## Ba2RhTaO6 (Fm-3m)
r2SCAN results
elastic constant (C11): 347 GPa
elastic constant (C12): 94.0 GPa
elastic constant (C44): 89.4 GPa

## ZrF4 (P42/m)
r2SCAN results
elastic constant (C16): 9.3 GPa

## CsHSO4 (P21/c)
r2SCAN results
elastic constant (C44): 10.3 GPa
elastic constant (C55): 7.4 GPa
elastic constant (C66): 6.8 GPa
elastic constant (C15): 0.8 GPa
elastic constant (C25): -1.6 GPa
elastic constant (C35): -3.9 GPa

## LaAcO2(O2) (Cm)
r2SCAN results
elastic constant (C46): 8.8 GPa